DFT results

| compound | space group | case | method | remark | result |
|---|---|---|---|---|---|
| NbW₂Fe₉ | R3̄m, #166 | - | r2SCAN + SOC | - | magnetic anisotropy constant -4.39 MJ/m³; magnetic anisotropy energy -0.47 meV per magnetic atom; spin magnetisation 1.56 T |
| Ba₄CdRu₃O₁₂ | C2/m, #12 | - | r2SCAN shifted to the HSE06 gap | - | refractive index at long wavelengths 2.42; electronic permittivity 5.87; refractive index at 589 nm 2.94; birefringence at long wavelengths 0.424; birefringence at 589 nm 1.273; onset of direct absorption at 1 per μm 1.80 eV |
| BaAgN | C2/m, #12 | - | r2SCAN+rVV10 | - | electrons per atom (filled shells, Ag 4d) 9.9; band centre from the Fermi level (filled shells, Ag 4d) -5.08 eV; electrons per atom (filled shells, Ba 5p) 6.0; band centre from the Fermi level (filled shells, Ba 5p) -13.93 eV; electrons per atom (filled shells, N 2p) 3.7; band centre from the Fermi level (filled shells, N 2p) -5.48 eV |
| PbCrIO₆ | P312, #149 | - | r²SCAN | - | net magnetic moment 0.00 μB per atom |
| indium vanadate-I | - | - | LDA | doubtful: it includes the strain energy of another functional's geometry | formation energy -2.25 eV per atom |
| HfVSe₄ | P2/m, #10 | - | r2SCAN+rVV10 | - | site moments (V) 1.39 μB |
| Ba₄NiTa₁₀O₃₀ | C2, #5 | - | r2SCAN+U | - | mean Bader charge (Ba) 1.65 e; mean Bader charge (Ni) 1.36 e; mean Bader charge (Ta) 3.06 e; mean Bader charge (O) -1.29 e |
| Cu₄ScInAl₂S₄Se₄ | C2, #5 | (100) plane strained biaxially by -2% | r²SCAN | - | lattice constant a 8.018 Å; lattice constant b 10.93 Å; lattice constant c 7.601 Å; density 4.549 g/cm³; mean distance to the nearest neighbour 2.322 Å; shortest distance from Al to its first shell of neighbours 2.254 Å |
| W₃In | P2₁/m, #11 | - | r²SCAN | - | net magnetic moment 0.00 μB per atom |
| HfFe₂B₂ | I4/mmm, #139 | biaxially strained by +1.5% in the (001) plane, cell otherwise fixed | PBEsol | - | mean distance to the nearest neighbour 2.123 Å; shortest distance from Hf to its first shell of neighbours 2.593 Å; longest distance from Hf to its first shell of neighbours 2.804 Å |
| CaGeBr₄ | C2/m, #12 | - | r2SCAN+rVV10 | - | mean electron effective mass 0.53 electron masses |
| AgNiF₃ | Cmcm, #63 | - | r2SCAN+U | - | bulk modulus 91 GPa |
| Sr2Cu6ZnAl | C2/m | - | r²SCAN | - | resistivity times mean free path along worst axis 23.3 ×10⁻¹⁶ Ω m² |
| Ag₈In₄Ga | Pmm2, #25 | - | r²SCAN | - | electrons per atom (filled shells, Ag 4d) 9.8; band centre from the Fermi level (filled shells, Ag 4d) -5.17 eV; electrons per atom (filled shells, In 5s) 1.4; band centre from the Fermi level (filled shells, In 5s) -5.36 eV; electrons per atom (filled shells, In 5p) 2.2; band centre from the Fermi level (filled shells, In 5p) -3.41 eV |
| VFeRuGe | F4̄3m, #216 | - | r²SCAN | - | mean Bader basin volume (V) 9.5 Å³; mean Bader basin volume (Fe) 11.5 Å³; mean Bader basin volume (Ru) 16.6 Å³; mean Bader basin volume (Ge) 13.8 Å³ |
| ScZrPd₄Ga₂ | P6̄m2, #187 | - | r²SCAN | - | plasma frequency 4.44 eV; rms Fermi velocity 4.49 ×10⁵ m/s; resistivity times mean free path 12.3 ×10⁻¹⁶ Ω m²; lowest plasma frequency 3.23 eV; highest plasma frequency 4.94 eV; resistivity times mean free path along best axis 10.3 ×10⁻¹⁶ Ω m² |